r²SCAN run on YHf3Rh4 in R-3m finished: energy above hull (E_hull) = 27 meV per atom, E_coh = 6.52 eV per atom, DOS at EF = 0.44 per eV per atom, Sommerfeld parameter γ from the bare DOS at EF = 8.32 mJ/(mol K²), mass per unit volume = 11.59 g/cm3, E_form (SOC) = -0.905 eV per atom
r²SCAN run on lanthanum rhodium copper germanide (La2Rh2CuGe3) in Amm2, No. 38 finished: energy above hull (E_hull) = 0.0 meV per atom, E_coh = 5.17 eV per atom, DOS at EF = 0.56 per eV per atom, Sommerfeld parameter γ from the bare DOS at EF = 10.64 mJ/(mol K²), mass per unit volume = 8.04 g/cm3
r²SCAN run on amorphous Ni57W43 alloy (remark: a learned potential made the glass; some cells are partly ordered) finished: electronic density of states at the Fermi energy = 0.84 per eV per atom, unrenormalised electronic heat capacity coefficient = 2.4 ×10⁻⁴ k_B/K per atom
r2SCAN+rVV10 run on a-Al2O3-HfO2-ZrO2-TiO2 (32.4 mol% HfO2, 21.6 mol% ZrO2 and 10.8 mol% TiO2, balance Al2O3) (remark: a learned potential made the glass) finished: vibrational entropy at 300 K = 1.96 k_B per atom, zero-point energy = 79.6 meV per atom
PBEsol+DMFT run on Cu3TlS6 in Cmmm finished: Sommerfeld coefficient = 15.33 mJ/(mol K²)
r²SCAN run on NbV3C2P2 in P3m1, No. 156 finished: energy above hull (E_hull) = 37 meV per atom, E_coh = 6.09 eV per atom, DOS at EF = 0.39 per eV per atom, Sommerfeld parameter γ from the bare DOS at EF = 7.44 mJ/(mol K²), mass per unit volume = 5.89 g/cm3
r²SCAN run on NbPd9Ag2 intermetallic in P4/mmm, No. 123 finished: energy above hull (E_hull) = 44 meV per atom, E_coh = 4.29 eV per atom, DOS at EF = 0.72 per eV per atom, Sommerfeld parameter γ from the bare DOS at EF = 20.4 mJ/(mol K²), mass per unit volume = 11.36 g/cm3
r2SCAN+rVV10 run on scandium telluride (Sc5Te6) in P-3m1, No. 164 finished: energy above hull (E_hull) = 0.0 meV per atom, E_coh = 4.72 eV per atom, DOS at EF = 0.51 per eV per atom, Sommerfeld parameter γ from the bare DOS at EF = 13.3 mJ/(mol K²), mass per unit volume = 5.49 g/cm3, E_form (SOC) = -1.434 eV per atom
r2SCAN+rVV10 run on thallium manganese uranium selenide (Tl2MnUSe4) in P2/m, No. 10 finished: energy above hull (E_hull) = 53 meV per atom, E_coh = 4.08 eV per atom, DOS at EF = 0.22 per eV per atom, Sommerfeld parameter γ from the bare DOS at EF = 4.16 mJ/(mol K²), mass per unit volume = 7.74 g/cm3, E_form (SOC) = -0.922 eV per atom
r2SCAN+rVV10 run on rubidium niobium oxide (Rb4NbO4) in I-4, No. 82 finished: energy above hull (E_hull) = 91 meV per atom, E_coh = 4.42 eV per atom, DOS at EF = 0.18 per eV per atom, Sommerfeld parameter γ from the bare DOS at EF = 3.87 mJ/(mol K²), mass per unit volume = 3.13 g/cm3
r²SCAN run on TiWCr2 intermetallic in Fm-3m, No. 225 finished: energy above hull (E_hull) = 125 meV per atom, E_coh = 4.81 eV per atom, DOS at EF = 0.87 per eV per atom, Sommerfeld parameter γ from the bare DOS at EF = 8.16 mJ/(mol K²), mass per unit volume = 10.03 g/cm3, E_form (SOC) = 0.105 eV per atom
r²SCAN run on Mg7Al intermetallic in P-6m2, No. 187 finished: energy above hull (E_hull) = 21 meV per atom, E_coh = 1.93 eV per atom, DOS at EF = 0.37 per eV per atom, Sommerfeld parameter γ from the bare DOS at EF = 7.04 mJ/(mol K²), mass per unit volume = 1.90 g/cm3
r²SCAN run on yttrium manganese iron silicide (Y2MnFeSi2) in P-4m2, No. 115 finished: energy above hull (E_hull) = 58 meV per atom, E_coh = 4.84 eV per atom, DOS at EF = 0.59 per eV per atom, Sommerfeld parameter γ from the bare DOS at EF = 8.40 mJ/(mol K²), mass per unit volume = 5.10 g/cm3
r²SCAN run on copper titanium telluride (Cu4TiTe4) in I-42m, No. 121 finished: S_vib at 50 K = 51.3 J/(mol K), S_vib at 100 K = 138.6 J/(mol K), S_vib at 200 K = 268.2 J/(mol K), S_vib at 298 K = 351.9 J/(mol K), S_vib at 600 K = 504.9 J/(mol K), S_vib at 1000 K = 619.2 J/(mol K)
PBEsol+DMFT run on MoIr3Co2 intermetallic in P-6m2, No. 187 finished: Sommerfeld coefficient = 58.668 mJ/(mol K²)
r2SCAN+rVV10 run on lithium aluminium hydride (LiAlH4) in I4_1/a, No. 88 finished: Cv(50 K) = 10.2 J/(mol K), Cv(100 K) = 28.8 J/(mol K), Cv(200 K) = 53.4 J/(mol K), Cv(298 K) = 72.0 J/(mol K), Cv(600 K) = 109.2 J/(mol K), Cv(1000 K) = 130.2 J/(mol K) [observed: LiAlH4 (P21/c): heat capacity = 83.2 J/(mol K) (single crystal, 298 K)]
r²SCAN run on strontium rhodium iridium silicide (Sr2RhIr3Si4) in P-4m2, No. 115 finished: energy above hull (E_hull) = 73 meV per atom, E_coh = 5.80 eV per atom, DOS at EF = 0.42 per eV per atom, Sommerfeld parameter γ from the bare DOS at EF = 9.8 mJ/(mol K²), mass per unit volume = 9.13 g/cm3, E_form (SOC) = -0.885 eV per atom
r²SCAN run on Y3RhPt intermetallic in P2_1/c, No. 14 finished: energy above hull (E_hull) = 21 meV per atom, E_coh = 5.63 eV per atom, DOS at EF = 0.70 per eV per atom, Sommerfeld parameter γ from the bare DOS at EF = 8.25 mJ/(mol K²), mass per unit volume = 7.64 g/cm3, E_form (SOC) = -0.921 eV per atom
PBEsol+DMFT run on ScHf2Fe9 intermetallic in R-3m, No. 166 finished: Sommerfeld coefficient = 162.0 mJ/(mol K²)
PBEsol+DMFT run on NbVS3Te in P3m1, No. 156 finished: Sommerfeld coefficient = 34.656 mJ/(mol K²)
PET-MAD, harmonic, on a structure that the potential relaxed and DFT didn't run on YGe3N5 in P2_1/c, No. 14 finished: upper-to-lower edge frequency ratio of the lowest phonon band gap (machine-learning potential, 1 if no gap) = 1.03, EZP (ML potential) = 80.0 meV per atom, S_vib (298 K, MLIP) = 153.0 J/(mol K)
r²SCAN run on strontium rhodium germanide (SrRh2Ge2) in I4/mmm, No. 139 finished: Cv(50 K) = 35.0 J/(mol K), Cv(100 K) = 79.5 J/(mol K), Cv(200 K) = 110.0 J/(mol K), Cv(298 K) = 117.5 J/(mol K), Cv(600 K) = 123.0 J/(mol K), Cv(1000 K) = 124.0 J/(mol K)
r²SCAN run on Y4Fe3In16 intermetallic in P4/mmm, No. 123 finished: energy above hull (E_hull) = 75 meV per atom, E_coh = 3.29 eV per atom, DOS at EF = 0.40 per eV per atom, Sommerfeld parameter γ from the bare DOS at EF = 21.8 mJ/(mol K²), mass per unit volume = 7.39 g/cm3
r2SCAN, harmonic, at constant volume run on titanium molybdenum nitride (TiMo2N4) in Pnnm, No. 58 finished: r2SCAN harmonic phonon heat capacity at 298 K = 117.6 J/(mol K)